PET-OMAD-S (machine-learned potential) gives WCd₆ in Fm3̄m a shear modulus (Hill average) of 36.79 GPa, a Young's modulus (Hill average) of 96.55 GPa, an elastic constant C11 of 117.2 GPa, an elastic constant C12 of 70.00 GPa, an elastic constant C44 of 49.55 GPa and a Poisson's ratio (Hill average) of 0.312.

SevenNet-0 (machine-learned potential) predicts that Ag2SiSe3 in P21/c has a shear modulus (Hill average) of 9.56 GPa, a Young's modulus (Hill average) of 25.55 GPa, a Poisson's ratio (Hill average) of 0.336, a longitudinal speed of sound in a polycrystal of 2.724 km/s, a transverse speed of sound in a polycrystal of 1.355 km/s and an elastic Debye temperature of 153.7 K.

PET-MAD-S 1.6+D3(BJ) (machine-learned potential) gives Se₂Te in C2 (remark: doubtful: it relaxed to a cell whose proportions differ from the given one's by over 8%) a shear modulus (Hill average) of 9.14 GPa, a Young's modulus (Hill average) of 23.36 GPa and a Poisson's ratio (Hill average) of 0.278.

DFT (r2SCAN) predicts that Ba2GaVO6 in Fm-3m has a shear modulus (Hill average) of 99.04 GPa, a Young's modulus (Hill average) of 249.2 GPa, an elastic constant C11 of 258.6 GPa, an elastic constant C12 of 128.5 GPa and an elastic constant C44 of 131.3 GPa.

MACE-MPA-0 (machine-learned potential) gives PdCu₄In in F4̄3m a shear modulus (Hill average) of 38.77 GPa, a Young's modulus (Hill average) of 104.5 GPa, an elastic constant C11 of 157.8 GPa, an elastic constant C12 of 91.95 GPa, an elastic constant C44 of 43.24 GPa and a Poisson's ratio (Hill average) of 0.347.

PET-OMat-S (machine-learned potential) predicts that CrPt₄Ni₃ in I4/mmm has a shear modulus (Hill average) of 89.58 GPa, a Young's modulus (Hill average) of 235.4 GPa, an elastic constant C11 of 299.1 GPa, an elastic constant C12 of 174.2 GPa, an elastic constant C13 of 169.1 GPa and an elastic constant C33 of 278.0 GPa.

PET-OMat-S+D3(BJ) (machine-learned potential) predicts that CaNb2O6 in C2/m has a shear modulus (Hill average) of 47.73 GPa, a Young's modulus (Hill average) of 122.9 GPa, a highest zone-centre vibration of the computed cell of 839.5 cm⁻¹, a Poisson's ratio (Hill average) of 0.288, a longitudinal speed of sound in a polycrystal of 6.156 km/s and a transverse speed of sound in a polycrystal of 3.360 km/s.

DFT (PBEsol) gives RbKAgNbO₄ in I4̄ a shear modulus (Hill average) of 8.71 GPa, a Young's modulus (Hill average) of 24.55 GPa, an elastic constant C11 of 57.27 GPa, an elastic constant C12 of 37.46 GPa, an elastic constant C13 of 40.82 GPa and an elastic constant C33 of 52.96 GPa.

MACE-MPA-0 (machine-learned potential) predicts that KLiIrCl₆ in P312 has a shear modulus (Hill average) of 5.97 GPa, a Young's modulus (Hill average) of 15.56 GPa, an elastic constant C11 of 25.64 GPa, an elastic constant C12 of 12.29 GPa, an elastic constant C13 of 6.69 GPa and an elastic constant C33 of 18.68 GPa.

SevenNet-0 (machine-learned potential) predicts that CoNi₂Al₃ in P4/mmm has a shear modulus (Hill average) of 51.31 GPa, a Young's modulus (Hill average) of 140.0 GPa, an elastic constant C11 of 204.4 GPa, an elastic constant C12 of 155.2 GPa, an elastic constant C13 of 154.6 GPa and an elastic constant C33 of 212.4 GPa.

Stillinger-Weber (force field) predicts that ordered Cd₀.₆Zn₀.₄Te in I4̄m2 has a shear modulus (Hill average) of 19.85 GPa, a Young's modulus (Hill average) of 52.14 GPa, an elastic constant C11 of 80.04 GPa, an elastic constant C12 of 27.42 GPa, an elastic constant C13 of 34.80 GPa and an elastic constant C33 of 65.93 GPa.

PET-MAD-S 1.6+D3(BJ) (machine-learned potential) predicts that LiTiPdAl in F4̄3m has a shear modulus (Hill average) of 65.23 GPa, a Young's modulus (Hill average) of 165.4 GPa, an elastic constant C11 of 166.7 GPa, an elastic constant C12 of 94.55 GPa, an elastic constant C44 of 96.91 GPa and a Poisson's ratio (Hill average) of 0.268.